Simulation summary

LiIn (space group Fd-3m) / r2SCAN meta-GGA (remark: metallic, and in good metals electrons carry most of the heat) / bulk over shear modulus 1.99 / longitudinal sound speed 3.60 km/s / transverse sound speed 1.97 km/s / mean sound speed 2.20 km/s / Debye temperature 242 K / minimum lattice thermal conductivity 0.57 W/(m K)
γ′-TiCo3 / r2SCAN meta-GGA / bulk modulus 201 GPa
Ba2CuZnO2Se2 (space group P3m1) / HSE06 hybrid DFT / calculated band gap 0.48 eV
CaLaNiFeO6 (space group Pc) / r²SCAN+U / electrons per atom (filled shells, Fe 3d) 5.6 / band centre from the Fermi level (filled shells, Fe 3d) -6.18 eV / electrons per atom (filled shells, O 2p) 5.0 / band centre from the Fermi level (filled shells, O 2p) -2.84 eV
C22H28Cd2Cl2N4O6 (space group P-1) / r²SCAN+rVV10 / elastic constant (C24) -4.9 GPa / elastic constant (C25) -0.8 GPa / elastic constant (C26) 2.2 GPa / elastic constant (C34) 0.9 GPa / elastic constant (C35) 6.2 GPa / elastic constant (C36) 0.8 GPa
Sr3InAlO6 (space group R-3c) / r2SCAN meta-GGA / electron Frohlich coupling 1.82 / electron polaron binding 120 meV / electron polaron mass 0.57 m_e / mean longitudinal polar phonon 64 meV
La3Pt8Cu (space group R3m) / r2SCAN meta-GGA / absorption of a small sphere in water (400 to 700 nm) 14 μm²/μm³ / absorption of a small sphere in water (700 to 1350 nm) 4.7 μm²/μm³
SrPb2O2Cl2 (space group C2/m) / DFT-LDA / mean electron mass 0.54 electron masses
Cs2InSb2 (space group Cmcm) / r²SCAN+rVV10 / density 4.64 g/cm³ / energy above competing phases 24 meV/atom / cohesive energy 2.51 eV/atom
Hf (space group Fm-3m) / LAK / density of states within about 0.2 eV of the Fermi level 1.224 states/eV per atom / mean Fermi velocity 4.608 10⁵ m/s
KPaTe2 (space group R-3m) / r²SCAN+rVV10 / sizes of spin moments (with spin-orbit coupling, Pa) 1.38 μB
PbCu(CO3)2 (space group P-1) / r2SCAN meta-GGA / energy above hull 13 meV/atom / cohesive energy 5.21 eV/atom / density 5.45 g/cm³ / formation energy with spin-orbit coupling -1.276 eV/atom